{"compound": "PbFe(SeO4)2", "space_group": "C2/m, #12", "method": "r2SCAN+U", "electron effective mass along the b axis [m_e]": 0.44, "electron effective mass along a direction 3° from the reciprocal axis c* [m_e]": 0.66, "electron effective mass at 3° from the a axis [m_e]": 0.94}
{"compound": "CsPtO2", "space_group": "Cmcm, #63", "method": "r2SCAN+rVV10", "conduction-band effective mass along c [m_e]": 4.9}
{"compound": "Ag2HgSnTeS3", "space_group": "Cm", "method": "r2SCAN+rVV10", "electron effective mass along the b axis [m_e]": 0.059, "electron effective mass at 9° from the a axis [m_e]": 0.090, "electron effective mass along a direction 9° from the reciprocal axis c* [m_e]": 0.098}
{"compound": "KNiPO4", "space_group": "Pna21, #33", "method": "r2SCAN+U", "electron effective mass along the b axis [m_e]": 21, "conduction-band effective mass along c [m_e]": 29}